Calculated properties

Task: estimate the r2SCAN with independent particles and G0W0's gap, at long wavelengths result for hexagonal BaSi₄O₉ in P6̄c2, no. 188 (gap: G0W0, wavelength: 193, thickness: 500).
Answer: n(0) (IPA) 1.59 and Δn(ω→0) in the IPA 0.011